Calculated properties

tetragonal La4YAcIn2 (I4/mmm) by DFT (PBEsol) => formation energy from the elements -0.29 eV per atom
tetragonal Ti3Ta2Mo2Zn (P4/mmm), wavelength: 633, thickness: 10 by DFT (r2SCAN) => C*ab 5, flat-surface solar absorptance 39 %, visible light transmission (VLT) at 10 nm film thickness 21 %, width of the spectral range with hyperbolic behavior 0.00 eV, reflectivity difference ΔR between polarisations at λ = 633 nm 8 points